Calculated properties

Crystal & Functional & Remark & Result \\
\hline
film of crystalline Os on amorphous HfSiO$_{4}$, with 7 O/nm² at the interface & DFT (r2SCAN) & a learned potential made the glass; this method failed its lab check & Φ$_{m}$,eff 5.929 eV \\
film of RhTi on amorphous ZrO$_{2}$ & DFT (r2SCAN) & a learned potential made the glass; this method failed a lab check: effective work function on HfO₂ & Φ$_{m}$,eff 4.01 eV \\
film of largely disordered ReTl on amorphous ZrO$_{2}$, with 4.5 O/nm² at the interface & DFT (r2SCAN) & a learned potential made the glass; this method failed its lab check & Φ$_{m}$,eff 4.530 eV \\
film of crystalline PdRu on amorphous HfSiO$_{4}$ & DFT (r2SCAN) & a learned potential made the glass; this method failed its lab check & Φ$_{m}$,eff 5.091 eV \\
film of crystalline Ir$_{3}$Re on amorphous Al$_{2}$O$_{3}$, with 7 O/nm² at the interface & DFT (r2SCAN) & a learned potential made the glass; this method failed its lab check & Φ$_{m}$,eff 6.309 eV \\
film of Ir$_{3}$Lu on amorphous Al$_{2}$O$_{3}$ & DFT (r2SCAN) & a learned potential made the glass; this method failed a lab check: effective work function on HfO₂ & Φ$_{m}$,eff 3.99 eV \\
film of Re$_{3}$Ir on amorphous SiO$_{2}$ & DFT (r2SCAN) & a learned potential made the glass & Φ$_{m}$,eff 4.479 eV; vacuum work function of the electrode cleaved from the insulator 4.674 eV; unrelaxed W$_{ad}$ 1.189 J/m² \\
film of crystalline HfTi on amorphous HfO$_{2}$, with 7 O/nm² at the interface & DFT (r2SCAN) & a learned potential made the glass; this method failed its lab check & Φ$_{m}$,eff 3.703 eV \\